First-principles data

| Crystal | Space group | Method | Result |
|---|---|---|---|
| orthorhombic Sr<sub>2</sub>Pd<sub>2</sub>Ga | Immm | MACE-MPA-0 (machine-learned potential) | unit cell volume 247.0 Å³; number of formula units Z 2 |
| tetragonal Hf<sub>4</sub>NbN<sub>5</sub> | I4/mmm | MACE-MPA-0 (machine-learned potential) | unit cell volume 230.9 Å³; number of formula units Z 2 |
| monoclinic S (sulphur) | C2/m | r2SCAN+D3(BJ) | unit cell volume 380.6 Å³; number of atoms in the cell 16 |
| tetragonal InSc<sub>4</sub>N<sub>5</sub> | I4/m | PET-MAD-S 1.6 (machine-learned potential) | unit cell volume (20 atoms) 231.5 Å³ |
| tetragonal Ba<sub>2</sub>Hg | I4/mmm | r2SCAN meta-GGA | unit cell volume (Z = 2) 274.3 Å³; volume per atom 45.72 Å³ |
| monoclinic RbSb<sub>2</sub> | C2/m | r2SCAN+rVV10 | unit cell volume 480.5 Å³; number of formula units Z 4 |
| Ga2AlBSb4 | P3m1 | PET-OMat-S (machine-learned potential) | unit cell volume (8 atoms) 216.7 Å³ |
| hexagonal potassium antimonide | - | r2SCAN+rVV10 | unit cell volume 336.2 Å³; number of formula units Z 2 |